K3MoTe4 in I-43m
functional: vdW-DF-cx
total magnetic moment per atom: 0.11 μB/atom

CsSrP in P4/nmm
functional: r2SCAN+rVV10
hole effective mass in the ab plane: 2.1 m_0
hole effective mass along the c axis: 0.60 m_0

Hf2CBi2 in R-3m
functional: r2SCAN+rVV10
atomic volume: 22.0 Å^3/atom

LaInO3 (100)/BiScO3 (010) interface
functional: r2SCAN+rVV10
work of interfacial separation: 2.49 J m-2
closest atomic contact across the interface: 2.03 Å

BaHfIr in P4/nmm
functional: r2SCAN meta-GGA
real part of the dielectric function at 633 nm: -1.7
imaginary part of the dielectric constant at a wavelength of 633 nm: 19

C4H10N4O2 in P-1
functional: r2SCAN+rVV10
minimum hydrogen–nitrogen bond distance d_min: 1.01 Å
minimum carbon–hydrogen bond distance d_min: 1.09 Å
minimum carbon–oxygen bond distance d_min: 1.25 Å

laitakarite (Bi4Se3) in R-3m
functional: optB86b-vdW
mass per unit volume: 8.34 g/cm³
electronic density of states at the Fermi level N(EF): 0.06 per eV per atom

BaMn(CO3)F2 in P63/m
functional: r2SCAN+U
rms vibrational amplitude of barium along a single axis at T = 298 K: 0.101 Å
rms vibrational amplitude of manganese along a single axis at T = 298 K: 0.102 Å
rms vibrational amplitude of carbon along a single axis at T = 298 K: 0.091 Å
rms vibrational amplitude of oxygen along a single axis at T = 298 K: 0.113 Å
rms vibrational amplitude of fluorine along a single axis at T = 298 K: 0.129 Å

Cd3N in P-6m2
functional: r2SCAN meta-GGA
min. optical phonon freq. at Γ (imag. as negative): 40.95 cm⁻¹

Hg2SiF5 in Cm
functional: r2SCAN+rVV10
remark: metallic, and in good metals electrons carry most of the heat
Pugh ratio (K/G): 3.58
compressional wave velocity: 2.23 km/s
transverse sound velocity: 1.01 km/s
Debye-averaged speed of sound: 1.13 km/s
Debye temp.: 130 K
κL,min: 0.35 W/mK

KNiFe2Br8 in P1
functional: HSE06 hybrid DFT
size of the largest magnetic moment inside any iron atomic sphere: 3.90 μ_B
size of the largest magnetic moment inside any nickel atomic sphere: 1.62 μ_B
size of the largest magnetic moment inside any bromine atomic sphere: 0.16 μ_B

Ac5O4(TeO3)2I3 in C2/m
functional: r2SCAN meta-GGA
Vzz(Te): -46.4 ×10²¹ V/m²
asymmetry parameter of the electric field gradient at Te: 0.15

ordered Ta0.5Nb0.5Se2 in C2/m
functional: r2SCAN+rVV10
N(EF): 0.58 per eV per atom

TmMgSn in I4/mmm
functional: HSE06 hybrid DFT
undoped Seebeck coefficient at room temperature: 1 uV/K
undoped Seebeck coefficient at 600 K: -1 uV/K
undoped Seebeck coefficient at 900 K: -1 uV/K

Na2RhP2 in P4/mbm
functional: r2SCAN meta-GGA
spectral position of the reflectivity minimum: 700 nm
minimum reflectance of the dip: 21 %

YScCS in P63mc
functional: r2SCAN meta-GGA
asymmetry parameter of the electric field gradient at C: 0.00
Vzz(S): 1.72 ×10²¹ V/m²
asymmetry parameter of the electric field gradient at S: 0.00
absolute value of eQV_zz/h at the sulfur nucleus: 2.88 MHz
highest-frequency S NQR line: 1.44 MHz